Calculated properties

According to DFT (r2SCAN), cubic Nb<sub>6</sub>RuAu (space group Pm-3) has a nearest neighbours (Nb–Nb) of 2.54 Å, a nearest neighbours (Nb–Ru) of 2.88 Å and a nearest neighbours (Nb–Au) of 2.91 Å.
According to DFT (r2SCAN), Y2MgRu5Si2 (space group P4/mbm) has a nearest neighbours (Ru–Si) of 2.36 Å, a nearest neighbours (Mg–Ru) of 2.77 Å and a nearest neighbours (Y–Si) of 2.81 Å.
At the DFT (r2SCAN) level, orthorhombic Sc<sub>6</sub>Cu<sub>2</sub>In (space group Immm) shows a nearest neighbours (Cu–Cu) of 2.40 Å, a nearest neighbours (Sc–Cu) of 2.60 Å and a nearest neighbours (Sc–In) of 2.93 Å.
At the DFT (r2SCAN) level, V-phase Nb<sub>4</sub>Ni<sub>4</sub>Si<sub>7</sub> shows a nearest neighbours (Ni–Si) of 2.32 Å, a nearest neighbours (Si–Si) of 2.34 Å and a nearest neighbours (Nb–Si) of 2.60 Å.
According to DFT (r2SCAN), tetragonal PbBeF<sub>4</sub> (space group I4<sub>1</sub>/amd) has a nearest neighbours (Be–F) of 1.56 Å and a nearest neighbours (Pb–F) of 2.52 Å.
At the DFT (r2SCAN) level, tetragonal Cr<sub>2</sub>N (space group I4<sub>1</sub>/amd) shows a nearest neighbours (Cr–N) of 1.97 Å.
According to DFT (r2SCAN), monoclinic YPd<sub>8</sub>Ag<sub>2</sub> (space group C2/m) has a nearest neighbours (Pd–Pd) of 2.78 Å, a nearest neighbours (Pd–Ag) of 2.80 Å and a nearest neighbours (Y–Pd) of 2.85 Å.
According to r2SCAN+U+rVV10, monoclinic RbMoBr<sub>3</sub>Cl<sub>3</sub> (space group Cm) has a nearest neighbours (Mo–Cl) of 2.31 Å, a nearest neighbours (Mo–Br) of 2.43 Å and a nearest neighbours (Rb–Cl) of 3.45 Å.
At the DFT (r2SCAN) level, monoclinic La<sub>6</sub>Cu<sub>2</sub>Sn<sub>7</sub> (space group C2/m) shows a nearest neighbours (Cu–Sn) of 2.68 Å, a nearest neighbours (Sn–Sn) of 2.96 Å and a nearest neighbours (La–Sn) of 3.29 Å.
At the r2SCAN+U level, trigonal NaBaMoF<sub>6</sub> (space group P312) shows a nearest neighbours (Mo–F) of 2.07 Å, a nearest neighbours (Na–F) of 2.28 Å and a nearest neighbours (Ba–F) of 2.61 Å.
According to DFT (r2SCAN), LiCe2O2S2 (space group C2/m) has a nearest neighbours (Li–O) of 1.93 Å, a nearest neighbours (Ce–O) of 2.23 Å and a nearest neighbours (Li–S) of 2.77 Å.
According to DFT (r2SCAN), monoclinic CaCd<sub>2</sub>TeO<sub>6</sub> (space group P2<sub>1</sub>/c) has a nearest neighbours (Te–O) of 1.91 Å, a nearest neighbours (Ca–O) of 2.24 Å and a nearest neighbours (Cd–O) of 2.25 Å.
According to DFT (r2SCAN), LaCuSnS3 (space group Cmcm) has a nearest neighbours (Cu–S) of 2.32 Å, a nearest neighbours (La–S) of 2.87 Å and a nearest neighbours (Sn–S) of 2.95 Å.
According to DFT (r2SCAN), orthorhombic SrYPd<sub>2</sub>Al<sub>4</sub> (space group Amm2) has a nearest neighbours (Pd–Al) of 2.53 Å, a nearest neighbours (Sr–Pd) of 2.96 Å and a nearest neighbours (Y–Pd) of 2.96 Å.
At the DFT (r2SCAN) level, orthorhombic Ni<sub>2</sub>RhPd (space group Pmmm) shows a nearest neighbours (Ni–Ni) of 2.56 Å, a nearest neighbours (Ni–Rh) of 2.57 Å and a nearest neighbours (Ni–Pd) of 2.63 Å.
At the r2SCAN+U level, monoclinic LiWO<sub>3</sub> (space group C2/m) shows a nearest neighbours (W–O) of 1.89 Å and a nearest neighbours (Li–O) of 1.95 Å.
At the DFT (r2SCAN) level, monoclinic Mn<sub>3</sub>Au<sub>11</sub> (space group C2/m) shows a nearest neighbours (Mn–Au) of 2.84 Å and a nearest neighbours (Au–Au) of 2.85 Å.
At the DFT (r2SCAN) level, monoclinic LiBa<sub>3</sub>Pu<sub>2</sub>O<sub>9</sub> (space group Cm) shows a nearest neighbours (Pu–O) of 1.98 Å, a nearest neighbours (Li–O) of 2.10 Å and a nearest neighbours (Ba–O) of 2.80 Å.
According to DFT (r2SCAN), orthorhombic NaGa(SeO<sub>3</sub>)<sub>2</sub> (space group Pnma) has a nearest neighbours (Se–O) of 1.69 Å, a nearest neighbours (Ga–O) of 1.93 Å and a nearest neighbours (Na–O) of 2.45 Å.
At the DFT (r2SCAN) level, triclinic K<sub>2</sub>ZnPu<sub>3</sub>O<sub>12</sub> (space group P-1) shows a nearest neighbours (Pu–O) of 1.85 Å, a nearest neighbours (Zn–O) of 2.03 Å and a nearest neighbours (K–O) of 2.81 Å.
At the DFT (r2SCAN) level, hexagonal ordered Ba<sub>0.125</sub>Sr<sub>0.125</sub>Ca<sub>0.75</sub> (space group P-6m2) shows a nearest neighbours (Ca–Ca) of 3.98 Å, a nearest neighbours (Ba–Ca) of 4.06 Å and a nearest neighbours (Sr–Ca) of 4.06 Å.
At the DFT (r2SCAN) level, monoclinic Na<sub>3</sub>MnPu<sub>2</sub>S<sub>6</sub> (space group C2/m) shows a nearest neighbours (Mn–S) of 2.67 Å, a nearest neighbours (Pu–S) of 2.74 Å and a nearest neighbours (Na–S) of 2.88 Å.
At the r2SCAN+rVV10 level, monoclinic MnTeS<sub>4</sub> (space group P2/m) shows a nearest neighbours (Mn–S) of 2.36 Å and a nearest neighbours (Te–S) of 2.63 Å.
At the DFT (r2SCAN) level, TaOs3Be8 (space group P3m1) shows a nearest neighbours (Be–Be) of 2.13 Å, a nearest neighbours (Os–Be) of 2.47 Å and a nearest neighbours (Ta–Be) of 2.58 Å.